Computed values

orthorhombic Hf2Zr (space group Cmcm); DFT-r2SCAN; volume-specific absorption cross-section σ_abs/V of a small sphere in H₂O (400–700 nm) 11 μm²/μm³; volume-specific absorption cross-section σ_abs/V of a small sphere in H₂O (700–1350 nm) 4.1 μm²/μm³
TiCuAuAl (space group F-43m); DFT-r2SCAN; calculated Eg 0.00 eV
tetragonal Ag2InAlTe4 (space group I-4); r²SCAN+rVV10; distance to the convex hull 0.0 meV/atom; cohesive energy 3.20 eV per atom; density 5.66 g cm⁻³; ΔHf (incl. SOC) -0.353 eV per atom
SrAgAuGa2 (space group Imm2); DFT-r2SCAN; imaginary dielectric function ε2 (interband only) at 0.5 eV 21; imaginary dielectric function ε2 (interband only) at 0.75 eV 24; imaginary dielectric function ε2 (interband only) at 1 eV 31; imaginary dielectric function ε2 (interband only) at 1.25 eV 24; imaginary dielectric function ε2 (interband only) at 1.5 eV 26; imaginary dielectric function ε2 (interband only) at 2 eV 24
monoclinic Mg2Pd3Au4 (space group C2/m); DFT-r2SCAN; intensity reflection coefficient at 450 nm 51 %; intensity reflection coefficient at 550 nm 57 %; intensity reflection coefficient at 633 nm 61 %; intensity reflection coefficient at 650 nm 62 %
Immm V3B4(001) on P63/mmc GaS(0001); r²SCAN+rVV10 with HSE06 band edges (remark: this method failed a lab check: a barrier's change between two metals on one substrate); n-type SBH 0.42 eV; p-type SBH 1.86 eV
trigonal RbKPuF6 (space group P-31c); DFT-HSE06; calculated Eg 4.00 eV
rhombohedral CaZr(SO4)3 (space group R3c), Ca vacancy, in the growth that favours it most; r²SCAN with HSE06 band edges; formation energy in the +2 charge state with the Fermi level at the valence band maximum 2.98 eV; formation energy in the 0 charge state with the Fermi level at the valence band maximum 4.44 eV; formation energy in the -1 charge state with the Fermi level at the valence band maximum 4.99 eV; formation energy in the -2 charge state with the Fermi level at the valence band maximum 7.80 eV
monoclinic BaCa4Te3Se2 (space group Cm); DFT-HSE06; volume 32.0 Å3/atom
tetragonal Ta8Nb2MnMo (space group I4/mmm); DFT-r2SCAN; density 14.36 g cm⁻³; mean nearest-neighbour distance 2.783 Å; length of lattice vector a 4.569 Å; c-axis lattice parameter 19.77 Å; mean distance between the manganese site and the 8 closest atoms 2.745 Å
tetragonal V3MoC4 (space group P4/mmm); GFN1-xTB (tight binding); bulk modulus K 234 GPa
tetragonal Ca2Au3Zn4Ga (space group P-4m2); DFT-r2SCAN; imaginary dielectric function ε2 (interband only) at 3 eV 4.6; imaginary dielectric function ε2 (interband only) at 5 eV 5.5
triclinic SeAt (space group P-1); r²SCAN+SOC; r2SCAN band gap with spin-orbit coupling 1.04 eV
monoclinic CsKVCl6 (space group Cm); r²SCAN+U+rVV10; net spin moment 0.11 μ_B/atom
stannite Cu2CdGeS4; DFT-HSE06; calculated smallest valence-to-conduction band separation at the same k-point 1.60 eV; vs measured: Cu2CdGeS4 (wurtz-stannite, Pmn21): band gap 2.0 eV (300 K, average or recommended value)
monoclinic ordered SrIn0.5Ga0.5 (space group P21/m); DFT-r2SCAN; volume dependence of the magnetic moment, ∂ln m/∂ln V 0.86; hydrostatic bulk modulus 28.8 GPa
monoclinic AgSeO4 (space group C2/c); DFT-HSE06; ion-clamped dielectric constant 3.73; refractive index (RI) 1.93; optical anisotropy Δn 0.320; R (below Eg) 0.101; electronic dipole polarizability 10.6 Å³ per formula unit
monoclinic La4PTe2Se (space group P2/m); r²SCAN+rVV10; ρλ along the worst axis 41.4 ×10⁻¹⁶ Ω m²
Al2InGaPSb3 (space group Amm2); DFT-PBEsol; bulk modulus K 53 GPa
I4/mcm Mo5Ge3(101) on a P42/mnm MoO2(101) substrate; r²SCAN+rVV10; ideal work of separation (W_sep) 2.95 J/m2; minimum distance across the interface d_min 1.98 Å
tetragonal InSn2Te4 (space group I-42d), (110) face, 11.1 Å film; DFT-PBEsol; calculated Eg 0.00 eV
tetragonal Ti5Si2P (space group I4/mcm); DFT-r2SCAN; plasma frequency 2.61 eV; √⟨v_F²⟩ 2.23 ×10⁵ m/s; figure of merit ρ0λ 17.6 ×10⁻¹⁶ Ω m²; smallest principal plasma frequency 2.40 eV; largest principal value of ωp 2.70 eV; resistivity scaling figure of merit ρλ for the best axis 17.1 ×10⁻¹⁶ Ω m²
Ba7Sn3N2 (space group Cmmm); DFT-r2SCAN; N(EF) 0.11 per eV per atom
tetragonal Ti4CrN4 (space group I4/m); DFT (LDA) (remark: doubtful: it includes the strain energy of another functional's geometry); formation energy per atom -1.89 eV per atom